DFT results

| crystal | symmetry | case | theory | result | observed |
|---|---|---|---|---|---|
| NbTa2N3 | P-62c | - | r²SCAN | lattice constant a 5.209 Å; lattice parameter c 5.824 Å; mass density 12.06 g/cm^3; mean NN distance 2.079 Å | - |
| Pt2PdFe | P4/mmm | uniaxial [110] strain of -0.75% | r²SCAN | lattice constant a 3.873 Å; lattice parameter c 3.882 Å; mass density 15.76 g/cm^3; mean NN distance 2.727 Å; shortest center-to-vertex distance in the Fe coordination polyhedron 2.727 Å; longest Fe bond length in the first coordination shell 2.749 Å | - |
| Ti3Ru | Cmcm | Ni substituting for Ru, 1 in 8 | r²SCAN | lattice constant a 6.436 Å; b 8.941 Å; lattice parameter c 4.320 Å; mean dopant-site bond length (CN = 8) 2.721 Å; ΔV_atom/V_atom -0.343 % | - |
| GaAlNi2Fe4 | P-4m2 | - | r²SCAN | lattice constant a 4.037 Å; lattice parameter c 5.722 Å; mass density 7.791 g/cm^3; mean NN distance 2.471 Å | - |
| rhombohedral NbKO3 | - | - | HSE | lattice constant a 5.671 Å; lattice parameter c 6.983 Å; mass density 4.611 g/cm^3; mean NN distance 2.049 Å; shortest center-to-vertex distance in the K coordination polyhedron 2.753 Å; longest K bond length in the first coordination shell 2.941 Å | NbKO3 (orthorhombic, Amm2): density = 4.621 g/cm³ (single crystal) |
| fergusonite TaLuO4 | C2/c | Pt_Ta center, site fraction 1/4 | r²SCAN | lattice constant a 6.860 Å; b 10.79 Å; lattice parameter c 5.032 Å; mean dopant-site bond length (CN = 4) 1.958 Å; ΔV_atom/V_atom -0.219 % | - |
| SnF3 | Fm-3m | - | r²SCAN | lattice constant a 8.702 Å; mass density 3.542 g/cm^3; mean NN distance 2.028 Å | a = 8.321 Å (γ, ordered ReO3 type, 497 K, neutron powder diffraction) |
| CeB6 | Pm-3m | - | DFT-LDA | lattice constant a 4.057 Å | a = 4.14 Å (CaB6 type (D21)) |